Calculated properties

KNaTe [Pnma] was studied in r2SCAN+rVV10, where its density equals 3.16 g/cm³, its energy above competing phases equals -53 meV/atom and its cohesive energy equals 2.73 eV/atom.
CsPaSe₃ [Pm-3m, No. 221] was studied in PBEsol, where its density equals 6.10 g/cm³.
Within PBE, LuN₂O₂Re [Cmcm, No. 63] is found to have a density of 7.36 g/cm³.
Within r²SCAN, LaNiIn [P-62m] is found to have a density of 7.74 g/cm³, a cohesive energy of 4.16 eV/atom and a states at Fermi level of 0.94 per eV per atom.
H₆P₂SSe [P-1, No. 2] was studied in r2SCAN+rVV10, where its density equals 1.98 g/cm³, its energy above competing phases equals 31 meV/atom and its cohesive energy equals 2.74 eV/atom.
SiH₂F₂·H₂O [P2₁, No. 4] was studied in r2SCAN+D4, where its density equals 1.66 g/cm³.
Within r2SCAN+rVV10, BaC4O4 [I4/mcm] is found to have a density of 3.35 g/cm³, an energy above competing phases of 327 meV/atom and a cohesive energy of 6.23 eV/atom.
Within r²SCAN, YFe6Co7 [R-3c] is found to have a density of 7.67 g/cm³, an energy above competing phases of 118 meV/atom, a cohesive energy of 4.74 eV/atom and a states at Fermi level of 0.61 per eV per atom.
Within r²SCAN, IrRhSn₂Ta₂ [I-42d, No. 122] is found to have a density of 12.61 g/cm³, an energy above competing phases of -1 meV/atom and a cohesive energy of 6.36 eV/atom.
CuMgPdPt [P4/nmm, No. 129] was studied in r²SCAN, where its density equals 11.35 g/cm³, its energy above competing phases equals 12 meV/atom, its cohesive energy equals 4.36 eV/atom and its states at Fermi level equals 0.18 per eV per atom.
GdLuAl2 [P4/mmm] was studied in r²SCAN, where its density equals 7.08 g/cm³, its cohesive energy equals 4.29 eV/atom and its states at Fermi level equals 0.36 per eV per atom.
Ba₃Er₂O₆ [R-3c, No. 167] was studied in HSE06, where its density equals 7.26 g/cm³ and its energy above competing phases equals 16 meV/atom.
Within r2SCAN+rVV10, SeOF₂ (seleninyl fluoride) [Pca2₁, No. 29] is found to have a density of 3.53 g/cm³, an energy above competing phases of 18 meV/atom and a cohesive energy of 3.28 eV/atom.
K₂SO₃ (potassium sulfite) [P-3m1, No. 164] was studied in r²SCAN, where its density equals 2.47 g/cm³, its energy above competing phases equals 86 meV/atom and its cohesive energy equals 4.06 eV/atom.
Cl₃LiSc [Fddd, No. 70] was studied in r²SCAN, where its density equals 2.51 g/cm³, its energy above competing phases equals 53 meV/atom and its cohesive energy equals 4.00 eV/atom.
Within r2SCAN+U, SrLaNiO4 [I4mm] is found to have a density of 6.37 g/cm³ and a states at Fermi level of 0.12 per eV per atom.
Within r²SCAN, full-Heusler LuPbPd₂ is found to have a density of 12.78 g/cm³, a cohesive energy of 4.56 eV/atom and a states at Fermi level of 0.41 per eV per atom.
Within r2SCAN+rVV10, CuNbZr₂ [P4/nmm, No. 129] is found to have a density of 7.48 g/cm³, an energy above competing phases of 32 meV/atom, a cohesive energy of 5.78 eV/atom and a states at Fermi level of 0.90 per eV per atom.
Within r²SCAN, Ta₃U [Fm-3m, No. 225] is found to have a density of 17.08 g/cm³, an energy above competing phases of 192 meV/atom, a cohesive energy of 7.15 eV/atom and a states at Fermi level of 0.91 per eV per atom.
Within r²SCAN, TiH (titanium monohydride) [Cccm, No. 66] is found to have a density of 4.13 g/cm³, an energy above competing phases of 43 meV/atom, a cohesive energy of 3.89 eV/atom and a states at Fermi level of 0.68 per eV per atom.
Within r2SCAN+rVV10, CuS₄Zn [P2₁/c, No. 14] is found to have a density of 4.29 g/cm³, an energy above competing phases of 71 meV/atom, a cohesive energy of 3.38 eV/atom and a states at Fermi level of 0.30 per eV per atom.
Within r²SCAN, NaLi2Sb [Fm-3m] is found to have a density of 3.34 g/cm³, an energy above competing phases of -7 meV/atom and a cohesive energy of 2.39 eV/atom.
B2 IrTm was studied in r²SCAN, where its density equals 15.87 g/cm³ and its states at Fermi level equals 0.25 per eV per atom.
WN2 [P63/mmc] was studied in r²SCAN, where its density equals 12.33 g/cm³, its energy above competing phases equals 107 meV/atom and its cohesive energy equals 6.21 eV/atom. As measured, WN2 (hexagonal) has a density of 7.7 g/cm³.
AgRbS₂Zn [P2₁/c, No. 14] was studied in r2SCAN+rVV10, where its density equals 4.86 g/cm³, its energy above competing phases equals 28 meV/atom and its cohesive energy equals 3.23 eV/atom.
Within r2SCAN+U, O₆Sr₂UZr [P2₁/c, No. 14] is found to have a density of 6.65 g/cm³ and an energy above competing phases of 25 meV/atom.
HLi₃Se [P6₃/mmc, No. 194] was studied in r2SCAN+rVV10, where its density equals 2.75 g/cm³, its energy above competing phases equals 57 meV/atom and its cohesive energy equals 2.97 eV/atom.
Within PBE, BaAl2Te4 [Cccm] is found to have a density of 4.55 g/cm³, an energy above competing phases of -64 meV/atom and a cohesive energy of 3.54 eV/atom.
Within r2SCAN+rVV10, NbTc2Sb [Fm-3m] is found to have a density of 10.60 g/cm³, an energy above competing phases of -38 meV/atom, a cohesive energy of 5.99 eV/atom and a states at Fermi level of 0.13 per eV per atom.
Within PBEsol, C₂ScTi [R-3m, No. 166] is found to have a density of 4.40 g/cm³ and a states at Fermi level of 0.43 per eV per atom.
Within r2SCAN+U, Mg2VO4 [I41/amd] is found to have a density of 3.76 g/cm³ and an energy above competing phases of 43 meV/atom. When Mg2VO4 (spinel, Fd-3m) is measured, the density is 3.66 g/cm³ (X-ray density).
Ba2ErCu3 [P3m1] was studied in PBEsol, where its density equals 5.88 g/cm³ and its states at Fermi level equals 0.79 per eV per atom.